DFT results

r2SCAN with HSE06 band edges gives NbSi2 on H-terminated diamond(111) (remark: this method failed its lab check) an electron barrier of 4.67 eV and a hole barrier of 0.62 eV.
r2SCAN+rVV10 with HSE06 band edges gives a LuIr2(100) contact on Sb2S3(100) (remark: this method failed a lab check: a barrier's change between two metals on one substrate) an electron barrier of 1.31 eV and a hole barrier of 0.48 eV.
r2SCAN with HSE06 band edges predicts that a Zr contact on SiGe(100) has an electron barrier of 0.31 eV and a hole barrier of 0.73 eV.
r2SCAN with hybrid band edges predicts that a film of a-B0.9Hf0.1O1.55 on GaN (remark: a learned potential made the glass; this method failed a lab check: barrier for electrons) has an electron barrier of 4.37 eV.
r2SCAN+rVV10 with HSE06 band edges predicts that Fm-3m Pt(100) on Fm-3m KCl(100) (remark: this method failed a lab check: a barrier's change between two metals on one substrate) has an electron barrier of 3.29 eV and a hole barrier of 3.30 eV.
r2SCAN with HSE06 band edges predicts that a Ru contact on CdS(10-10) (remark: this method failed a lab check: a barrier's change between two contacts on one III–V crystal; this method failed a lab check: a barrier's change between two nitrides or other such compounds on Si or Ge) has an electron barrier of -0.0341 eV and a hole barrier of 2.20 eV. In the lab, Ru on CdS shows a Schottky barrier for electrons of 1.28 eV (n-type, in air).
r2SCAN+rVV10 with HSE06 band edges predicts that a CuSe2(010) contact on Gd3NbO7(010) (remark: this method failed a lab check: a barrier's change between two metals on one substrate; 4f levels left out) has an electron barrier of 2.11 eV and a hole barrier of 2.15 eV.
r2SCAN with hybrid band edges predicts that a film of a-Si0.7Er0.3O1.85 on 4H-SiC (remark: a learned potential made the glass; this method failed a lab check: barrier for electrons; 4f levels left out) has an electron barrier of 2.209 eV.
r2SCAN+rVV10 with HSE06 band edges gives MoSe2 monolayer on a Zn(0001) electrode (remark: this method failed a lab check: a barrier's change between two contacts, against spectra) an electron barrier of 0.610 eV and a hole barrier of 1.19 eV.
r2SCAN+rVV10 with HSE06 band edges gives a Zr(10-11) contact on NaN3(01-12) (remark: this method failed a lab check: a barrier's change between two metals on one substrate) an electron barrier of 1.79 eV and a hole barrier of 3.44 eV.
r2SCAN+rVV10 with HSE06 band edges gives the baddeleyite-type ZrO2(−111)–Ni(001) interface an electron barrier of 1.79 eV. When Ni on ZrO2 is measured, the Schottky barrier for electrons is 3.2 eV (ALD film on (100) Si, internal photoemission).
r2SCAN+rVV10 with HSE06 band edges predicts that a Nb5Te4(110) contact on LaN(100) (remark: this method failed a lab check: a barrier's change between two metals on one substrate) has an electron barrier of -0.57 eV and a hole barrier of 1.21 eV.
r2SCAN+rVV10 with HSE06 band edges predicts that a TiSi2(010) [Cmcm] contact on InN(10-10) (remark: this method failed a lab check: a barrier's change between two metals on one substrate) has an electron barrier of -0.76 eV and a hole barrier of 1.44 eV.
r2SCAN+rVV10 with HSE06 band edges gives a hexagonal La(0001) contact on Ag2SiS3(10-1) (remark: this method failed a lab check: a barrier's change between two metals on one substrate) an electron barrier of 0.76 eV and a hole barrier of 1.75 eV.
r2SCAN with HSE06 band edges predicts that TiSi on AlN(0001) (remark: this method failed its lab check) has an electron barrier of 2.33 eV and a hole barrier of 3.27 eV.
r2SCAN+rVV10 with HSE06 band edges gives a HfC(100) contact on WO3(001) (remark: this method failed a lab check: a barrier's change between two metals on one substrate) an electron barrier of -0.37 eV and a hole barrier of 2.04 eV.
r2SCAN+rVV10 with HSE06 band edges predicts that a Cu(111) contact on WSe2(0001) (remark: this method failed a lab check: a barrier's change between two metals on one substrate) has an electron barrier of 0.495 eV and a hole barrier of 0.920 eV.
r2SCAN+rVV10 with HSE06 band edges gives Cmcm Zr3AlN(001) on Pa-3 PtP2(110) (remark: this method failed a lab check: a barrier's change between two metals on one substrate) an electron barrier of 1.05 eV and a hole barrier of 0.708 eV.
r2SCAN+rVV10 with HSE06 band edges gives a Fe(100) contact on SiC2N4(100) (remark: this method failed a lab check: a barrier's change between two metals on one substrate) an electron barrier of 2.89 eV and a hole barrier of 2.67 eV.
r2SCAN+rVV10 with HSE06 band edges gives PtSe2 monolayer on a ZrSiS electrode (remark: this method failed a lab check: a barrier's change between two contacts, against spectra) an electron barrier of 0.827 eV and a hole barrier of 0.914 eV.
r2SCAN+rVV10 with HSE06 band edges gives Fm-3m Ca(110) on Aea2 Si2CN4(100) (remark: this method failed a lab check: a barrier's change between two metals on one substrate) an electron barrier of 1.58 eV and a hole barrier of 4.19 eV.
r2SCAN+rVV10 with HSE06 band edges gives a Sb2Te(0001) contact on Ge2Sb2Te5(0001) (remark: this method failed a lab check: a barrier's change between two metals on one substrate) an electron barrier of -0.09 eV and a hole barrier of 0.42 eV.
r2SCAN+rVV10 with HSE06 band edges gives a Fe(111) contact on SrZnO2(001) (remark: this method failed a lab check: a barrier's change between two metals on one substrate) an electron barrier of 1.49 eV and a hole barrier of 2.36 eV.
r2SCAN+rVV10 with HSE06 band edges predicts that the LiNbO3(11−20)–TiN(001) interface has an electron barrier of 0.86 eV.